Formula	Space group	Method	Result
TiIrO4	I4_1md, No. 109	DFT (r2SCAN)	Hill shear modulus 91.70 GPa; E_VRH 246.6 GPa; single-crystal elastic constant C11 504.8 GPa; single-crystal elastic constant C12 51.53 GPa; single-crystal elastic constant C13 223.2 GPa; single-crystal elastic constant C33 376.2 GPa
Kr	P6_3/mmc, No. 194	vdW-DF3-opt1	Hill shear modulus 2.64 GPa; E_VRH 6.67 GPa; total energy with respect to the face-centered cubic phase -0.07 meV/atom; Poisson's ratio from the Hill-averaged bulk and shear moduli 0.262